Calculated properties

Crystal	Symmetry	Functional	Remark	Result
LiCo2Ga	I4/mmm, tetragonal	DFT (r2SCAN)	the magnetic order is undecided	magnetic moment 2.65 μB per formula unit
Mn2Fe2Co	C2/m, monoclinic	DFT (r2SCAN)	another spin order may be lower	magnetic moment 9.79 μB per formula unit
CaZn7Co15GaS32	R3m, rhombohedral	DFT (r2SCAN)	-	magnetic moment 0.00 μB/formula unit
OsO2	P42/mnm, tetragonal	PBE+D3	-	total spin moment per formula unit 0.00 μB
Co4Cr5O19	P-1, triclinic	r2SCAN+U+rVV10	-	magnetic moment 0.00 μB per formula unit
CoNi3	P63/mmc	WC	-	net moment 3.70 μB/formula unit
Ti4Ni2O	Fd-3m	RPBE	in its own antiferromagnetic order	magnetic moment 0.00 μB per formula unit
GaZrF7	P21	DFT (r2SCAN)	-	magnetic moment 0.00 μB per formula unit
YCu6O8I	Fm-3m	DFT (r2SCAN)	the magnetic order is undecided	magnetic moment 4.0 μB/formula unit
LaFeTh2O6	R-3m, rhombohedral	r2SCAN+U	-	total magnetic moment 0.00 μB/formula unit
Ca2Bi2O2Se3	C2/m, monoclinic	DFT (r2SCAN)	-	magnetic moment per formula unit 0.00 μB
Li2Y4Sc2N7	R-3m, rhombohedral	DFT (r2SCAN)	-	total magnetic moment 0.00 μB per formula unit
Rh2CdGe	P4/mmm, tetragonal	DFT (r2SCAN)	-	magnetic moment 0.00 μB/formula unit
Zn8Ta7O24(NSO3)	Pm	DFT (PBEsol)	-	magnetic moment 0.00 μB per formula unit
HfGeF8	Cmmm, orthorhombic	r2SCAN+rVV10	-	net magnetic moment per formula unit 0.00 μB
Ba(IO3)2	C2/c	DFT (r2SCAN)	-	magnetic moment per formula unit 0.00 μB